KLaO2 [R-3m, rhombohedral] was studied in PET-OMAD-S (machine-learned potential), where its lowest zone-center optical phonon frequency (negative if imaginary) equals 106.4 cm-1, its mean coefficient of linear thermal expansion at T = 300 K equals 12.39 ppm/°C, its basal-plane linear expansion coefficient α⊥ at 300 K equals 13.97 ppm/°C, its linear expansion coefficient α∥c at 300 K equals 9.230 ppm/°C, its Grüneisen coefficient at a temperature of 300 K equals 1.717 and its molar heat capacity at constant pressure and 300 K equals 93.00 J/(mol K). Within DFT (PBEsol), YZn5 [P6/mmm, hexagonal] is found to have a lowest zone-center optical phonon frequency (negative if imaginary) of 61.86 cm-1, a mean coefficient of linear thermal expansion at T = 300 K of 17.05 ppm/°C, a basal-plane linear expansion coefficient α⊥ at 300 K of 16.45 ppm/°C, a linear expansion coefficient α∥c at 300 K of 18.24 ppm/°C, a Grüneisen coefficient at a temperature of 300 K of 1.936 and a molar heat capacity at constant pressure and 300 K of 148.98 J/(mol K). Within r2SCAN+rVV10, harmonic, at constant volume, ThN2H2 [P21/m, monoclinic] is found to have a harmonic vibrational heat capacity at 298 K calculated with r2SCAN of 78.5 J/(mol K). Ge2Sn [I41/amd, tetragonal] was studied in PET-OMAD-S (machine-learned potential), where its lowest zone-center optical phonon frequency (negative if imaginary) equals 51.00 cm-1, its mean coefficient of linear thermal expansion at T = 300 K equals 4.171 ppm/°C, its Grüneisen coefficient at a temperature of 300 K equals 0.451, its molar heat capacity at constant pressure and 300 K equals 70.98 J/(mol K) and its entropy at 298.15 K equals 114.72 J/(mol K).